Simulation summary

With rev-vdW-DF2, we obtain for WMoSe6 [Amm2] a volume of the conventional unit cell (16 atoms) of 392.1 Å³.
Calculations on beta-brass (CuZn) [Pm-3m] with RPBE yield a volume of the conventional unit cell of 27.17 Å³ and a number of atoms in the cell of 2.
With DFT-PBEsol, we obtain for GeSnC [Ima2] a volume of the conventional unit cell of 211.9 Å³ and a number of formula units Z of 4.
Calculations on YAg3C [Pm-3m] with MACE-MPA-0 (machine-learned potential) yield a volume of the conventional unit cell (5 atoms) of 91.45 Å³ and a volume per atom of 18.29 Å³.
Calculations on BaAuO2 [C2/m] with DFT-PBEsol yield a volume of the conventional unit cell of 180.7 Å³ and a number of formula units Z of 2.
Calculations on MoPd8 [I4/mmm] with GFN1-xTB (tight binding) yield a volume of the conventional unit cell of 288.5 Å³, a number of formula units Z of 2 and a volume per atom of 16.03 Å³.
With DFT-r2SCAN, we obtain for NdYOs3Si3 [P4/nmm] a volume of the conventional unit cell of 291.2 Å³ and a number of atoms in the cell of 16.
With DFT-PBEsol, we obtain for wurtzite indium arsenide a volume of the conventional unit cell of 112.2 Å³ and a number of formula units Z of 2.
Calculations on Ba2CeMoO6 [P4/mmm] with DFT-PBEsol yield a volume of the conventional unit cell of 152.6 Å³ and a number of atoms in the cell of 10.
With PBE+D3, we obtain for In2AlN2Sb [Imm2] a volume of the conventional unit cell (Z = 2) of 229.7 Å³ and a volume per atom of 19.14 Å³.
With PET-OMAD-S+D3(BJ) (machine-learned potential), we obtain for Cs2TlBiCl6 [Fm-3m] a volume of the conventional unit cell of 1383 Å³, a number of formula units Z of 4 and a volume per atom of 34.56 Å³.
With DFT-PBEsol, we obtain for BaV2SnO6 [P4/mmm] (remark: doubtful) a volume of the conventional unit cell of 115.2 Å³, a number of atoms in the cell of 10 and a volume per atom of 11.52 Å³.
Calculations on AlBP2 [P3m1] with DFT-PBE yield a volume of the conventional unit cell (Z = 1) of 64.50 Å³.
With HSEsol, we obtain for barium pentatitanate [P21/c] a volume of the conventional unit cell of 782.0 Å³ and a number of atoms in the cell of 68.
With DFT-r2SCAN, we obtain for Ir3AgCu4 [Cm] a volume of the conventional unit cell (16 atoms) of 215.3 Å³.
Calculations on ordered In0.75Ga0.25N [Pmn21] with DFT-r2SCAN yield a volume of the conventional unit cell of 230.7 Å³, a number of atoms in the cell of 16 and a volume per atom of 14.42 Å³.
With DFT-PBEsol, we obtain for Pd2Ag7Cu3Sn4 [Pm] a volume of the conventional unit cell of 267.1 Å³, a number of formula units Z of 1 and a volume per atom of 16.69 Å³.
Calculations on CeRuCu [Pnma] with DFT-r2SCAN yield a volume of the conventional unit cell (Z = 4) of 214.2 Å³.
With HSE03+SOC, we obtain for Ta2W2Mo [C2/m] a volume of the conventional unit cell (10 atoms) of 165.0 Å³.
With DFT-r2SCAN, we obtain for MnOsSi [Pnma] a volume of the conventional unit cell of 170.8 Å³ and a number of atoms in the cell of 12.
Calculations on Pt4CuAl [Cmmm] with DFT-PBEsol yield a volume of the conventional unit cell (Z = 2) of 168.8 Å³.
With DFT (LDA), we obtain for ordered Si0.5Ge0.5 [Pmma] a volume of the conventional unit cell (4 atoms) of 83.73 Å³.
With DFT-r2SCAN, we obtain for ordered HgTe0.5S0.5 [P4/mmm] a volume of the conventional unit cell of 99.86 Å³ and a number of atoms in the cell of 4.
With r2SCAN+rVV10, we obtain for Y2Ag2Ga [Cmmm] a volume of the conventional unit cell of 219.2 Å³ and a number of formula units Z of 2.